- AuCuRhSc in Pmmm: r²SCAN formation energy -0.65 eV per atom
- Ba4N2HI in R-3m: GGA-PBEsol formation energy -0.89 eV per atom